DFT results

r2SCAN with HSE06 band edges gives C_O in Ba3SiO5 (space group I4/mcm, #140) (16l Wyckoff site, x = 0.13, y = 0.63, z = 0.34, chemical potential limit most favouring the defect) an E_f(q = 0, E_F = E_VBM) of 3.40 eV and an E_f(q = -1, E_F = E_VBM) of 5.76 eV. r2SCAN with HSE06 band edges predicts that F_O in α-Li3BO3 (crystallographic site 4e at (0.47, 0.14, 0.4), synthesis conditions most favoring the defect) has an E_f(q = +1, E_F = E_VBM) of -2.28 eV, an E_f(q = 0, E_F = E_VBM) of 2.92 eV and an E_f(q = -1, E_F = E_VBM) of 7.93 eV. r2SCAN+rVV10 with HSE06 band edges predicts that v_Cu in Cu2HgGeTe2Se2 (space group C2, #5) (defect formation energy minimized over growth conditions) has an E_f(q = 0, E_F = E_VBM) of 0.33 eV and an E_f(q = -1, E_F = E_VBM) of 0.39 eV. r2SCAN+rVV10 with HSE06 band edges predicts that Ga vacancy in GaSe (space group P-6m2) (site 2g at 0 0 0.08, in the growth that favours it most) (remark: further charges may be stable) has an E_f(q = +1, E_F = E_VBM) of 2.87 eV, an E_f(q = 0, E_F = E_VBM) of 2.41 eV, an E_f(q = -1, E_F = E_VBM) of 2.47 eV, an E_f(q = -2, E_F = E_VBM) of 4.07 eV and an E_f(q = -3, E_F = E_VBM) of 5.75 eV. r2SCAN with HSE06 band edges gives Bi on Al's site in Bi2Al4O9 (space group Pbam) (site 4e at 0 0 0.26, in the growth that favours it most) (remark: further charges may be stable) an E_f(q = 0, E_F = E_VBM) of 2.99 eV, an E_f(q = -1, E_F = E_VBM) of 6.34 eV and an E_f(q = -2, E_F = E_VBM) of 10.21 eV. r2SCAN with HSE06 band edges predicts that N_i in ZnWN2 (space group P6_3/mmc, #194) (Δμ from equilibrium with the host's decomposition products) (remark: further charges may be stable) has an E_f(q = 0, E_F = E_VBM) of 3.84 eV and an E_f(q = -1, E_F = E_VBM) of 3.85 eV. r2SCAN with HSE06 band edges gives v_N in ordered MgSn0.5Ge0.5N2 (space group Pmn2_1, #31) (Wyckoff position 2a at (0, 0.36, 0.11), chemical potentials set by the host's decomposition phases) an E_f(q = +3, E_F = E_VBM) of -0.63 eV, an E_f(q = +2, E_F = E_VBM) of -0.32 eV, an E_f(q = +1, E_F = E_VBM) of 0.00 eV, an E_f(q = 0, E_F = E_VBM) of 2.37 eV and an E_f(q = -1, E_F = E_VBM) of 5.25 eV. r2SCAN with HSE06 band edges gives Ca_Ba in barytocalcite Ba0.5Ca0.5CO3 (defect formation energy minimized over growth conditions) an E_f(q = +1, E_F = E_VBM) of -0.58 eV, an E_f(q = 0, E_F = E_VBM) of 0.51 eV, an E_f(q = -1, E_F = E_VBM) of 6.18 eV, an E_f(q = -2, E_F = E_VBM) of 11.59 eV and an E_f(q = -3, E_F = E_VBM) of 17.97 eV. r2SCAN+rVV10 with HSE06 band edges gives In_Mg in AgMg2InTe4 (space group I-42m, #121) (defect formation energy minimized over growth conditions) an E_f(q = +1, E_F = E_VBM) of -0.90 eV and an E_f(q = -1, E_F = E_VBM) of 2.77 eV. r2SCAN with HSE06 band edges predicts that Cl on S's site in BaAl4S7 (space group Pmn21) (site 2a at 0 0.86 0.52, in the growth that favours it most) (remark: further charges may be stable) has an E_f(q = +1, E_F = E_VBM) of -1.88 eV, an E_f(q = 0, E_F = E_VBM) of 1.70 eV and an E_f(q = -1, E_F = E_VBM) of 5.25 eV. r2SCAN with HSE06 band edges predicts that La_i in LaY7O12 (space group C2/c, #15) (defect formation energy minimized over growth conditions) has an E_f(q = +3, E_F = E_VBM) of -8.04 eV and an E_f(q = 0, E_F = E_VBM) of 5.67 eV. r2SCAN with HSE06 band edges predicts that interstitial H in GaAlN2 (space group I-42d) (in the growth that favours it most) has an E_f(q = +1, E_F = E_VBM) of -0.12 eV and an E_f(q = -1, E_F = E_VBM) of 5.76 eV. r2SCAN+rVV10 with HSE06 band edges predicts that S_O in V2O3(SeO3)2 (space group P2_1/c, #14) (crystallographic site 4e at (0.06, 0.54, 0.84), synthesis conditions most favoring the defect) (remark: further charges may be stable) has an E_f(q = +2, E_F = E_VBM) of -0.08 eV, an E_f(q = +1, E_F = E_VBM) of 2.08 eV and an E_f(q = 0, E_F = E_VBM) of 3.31 eV. r2SCAN with HSE06 band edges predicts that v_B in Pr2MoB2O9 (space group P-1, #2) (Wyckoff position 2i (0.24, 0.75, 0.84), at the chemical potential limit that most favours the defect) (remark: further charges may be stable) has an E_f(q = +3, E_F = E_VBM) of 1.81 eV, an E_f(q = +2, E_F = E_VBM) of 1.59 eV, an E_f(q = +1, E_F = E_VBM) of 2.42 eV, an E_f(q = 0, E_F = E_VBM) of 4.26 eV, an E_f(q = -1, E_F = E_VBM) of 6.00 eV and an E_f(q = -2, E_F = E_VBM) of 9.41 eV. r2SCAN+rVV10 with HSE06 band edges gives Mg_Al in Ba2CaAl2P4 (space group C2/m, #12) (defect formation energy minimized over growth conditions) an E_f(q = 0, E_F = E_VBM) of 0.76 eV and an E_f(q = -1, E_F = E_VBM) of 0.80 eV. r2SCAN with HSE06 band edges gives F_O in Ti3W(PO4)6 (space group R3, #146) (Wyckoff position 9b at (0.02, 0.82, 0.05), most favourable chemical potential limit for the defect) (remark: further charges may be stable) an E_f(q = +1, E_F = E_VBM) of -2.07 eV and an E_f(q = 0, E_F = E_VBM) of 0.76 eV. r2SCAN+rVV10 with HSE06 band edges predicts that Cl_S in orthorhombic PdS2 (defect formation energy minimized over growth conditions) has an E_f(q = -1, E_F = E_VBM) of 2.02 eV. r2SCAN with HSE06 band edges predicts that v_Sc in CaSc2O4 (space group Cmcm, #63) (defect formation energy minimized over growth conditions) (remark: further charges may be stable) has an E_f(q = +1, E_F = E_VBM) of 4.09 eV, an E_f(q = 0, E_F = E_VBM) of 5.21 eV, an E_f(q = -1, E_F = E_VBM) of 6.71 eV, an E_f(q = -2, E_F = E_VBM) of 7.17 eV and an E_f(q = -3, E_F = E_VBM) of 9.01 eV. r2SCAN with HSE06 band edges gives In_C in Si2(CN2)N2 (space group Aea2, #41) (Δμ from equilibrium with the host's decomposition products) (remark: further charges may be stable) an E_f(q = +3, E_F = E_VBM) of 3.35 eV, an E_f(q = +2, E_F = E_VBM) of 2.89 eV, an E_f(q = +1, E_F = E_VBM) of 3.88 eV, an E_f(q = 0, E_F = E_VBM) of 4.82 eV and an E_f(q = -1, E_F = E_VBM) of 7.15 eV. r2SCAN+rVV10 with HSE06 band edges predicts that Nd vacancy in TlNdS2 (space group R-3m) (in the growth that favours it most) (remark: further charges may be stable) has an E_f(q = +1, E_F = E_VBM) of 2.68 eV, an E_f(q = -2, E_F = E_VBM) of 2.81 eV and an E_f(q = -3, E_F = E_VBM) of 2.89 eV. r2SCAN+rVV10 with HSE06 band edges predicts that v_P in K4BeP2 (space group R-3m, #166) (defect formation energy minimized over growth conditions) (remark: further charges may be stable) has an E_f(q = +2, E_F = E_VBM) of 0.57 eV and an E_f(q = +1, E_F = E_VBM) of 0.14 eV. r2SCAN+rVV10 with HSE06 band edges predicts that Rb_i in Rb2Hg3S4 (space group Ibam, #72) (defect formation energy minimized over growth conditions) (remark: further charges may be stable) has an E_f(q = +1, E_F = E_VBM) of 0.61 eV. r2SCAN with HSE06 band edges gives v_In in AgZn2InS4 (space group I-42m, #121) (defect formation energy minimized over growth conditions) (remark: further charges may be stable) an E_f(q = -3, E_F = E_VBM) of 6.74 eV. r2SCAN+rVV10 with HSE06 band edges gives Sc_i in Sc2TeSe2 (space group Immm, #71) (defect formation energy minimized over growth conditions) (remark: further charges may be stable) an E_f(q = +3, E_F = E_VBM) of -2.26 eV, an E_f(q = +2, E_F = E_VBM) of -1.18 eV, an E_f(q = +1, E_F = E_VBM) of 0.10 eV and an E_f(q = 0, E_F = E_VBM) of 1.42 eV. r2SCAN+rVV10 with HSE06 band edges predicts that v_O in C20H10F2N2O2 (space group P-1, #2) (Δμ from equilibrium with the host's decomposition products) (remark: Its formation energy is below zero at every Fermi level, so either the crystal takes up this defect in bulk, or a competing phase that would limit it isn't listed) has an E_f(q = 0, E_F = E_VBM) of -0.30 eV. r2SCAN with HSE06 band edges predicts that Al_Be in BeCdSi2P4 (space group I-4, #82) (defect formation energy minimized over growth conditions) has an E_f(q = +1, E_F = E_VBM) of -1.19 eV and an E_f(q = 0, E_F = E_VBM) of 0.83 eV. r2SCAN+rVV10 with HSE06 band edges gives Se_Cd in ordered CdTe0.875Se0.125 (space group F-43m, #216) (crystallographic site 16e at (0.13, 0.13, 0.13), synthesis conditions most favoring the defect) (remark: further charges may be stable) an E_f(q = +2, E_F = E_VBM) of 1.44 eV, an E_f(q = +1, E_F = E_VBM) of 1.53 eV and an E_f(q = 0, E_F = E_VBM) of 1.83 eV. r2SCAN with HSE06 band edges gives Hf_i in Sr2Hf3O8 (space group C2/m, #12) (defect formation energy minimized over growth conditions) an E_f(q = +4, E_F = E_VBM) of -13.82 eV, an E_f(q = +3, E_F = E_VBM) of -9.71 eV, an E_f(q = +1, E_F = E_VBM) of 0.05 eV, an E_f(q = 0, E_F = E_VBM) of 5.16 eV, an E_f(q = -1, E_F = E_VBM) of 10.30 eV and an E_f(q = -2, E_F = E_VBM) of 16.98 eV. r2SCAN+rVV10 with HSE06 band edges predicts that Li_i in α-V2O5 (space group Pmmn, #59) (defect formation energy minimized over growth conditions) (remark: further charges may be stable) has an E_f(q = +1, E_F = E_VBM) of -2.20 eV and an E_f(q = 0, E_F = E_VBM) of 0.63 eV. r2SCAN+rVV10 with HSE06 band edges predicts that As on P's site in Cd2Sn2AsP3 (space group C2) (site 4c at 0.25 0.26 0.74, in the growth that favours it most) has an E_f(q = 0, E_F = E_VBM) of 0.00 eV. r2SCAN with HSE06 band edges gives O on S's site in skutterudite Co2Ge3S3 (space group R-3) (site 18f at 0.05 0.45 0.1, in the growth that favours it most) (remark: further charges may be stable) an E_f(q = +1, E_F = E_VBM) of 1.82 eV, an E_f(q = 0, E_F = E_VBM) of 1.43 eV and an E_f(q = -2, E_F = E_VBM) of 3.88 eV. r2SCAN with HSE06 band edges gives Sb_Sn in Ca2TiSnSi2O10 (space group P-1, #2) (defect formation energy minimized over growth conditions) an E_f(q = +1, E_F = E_VBM) of -3.39 eV and an E_f(q = -1, E_F = E_VBM) of 5.44 eV.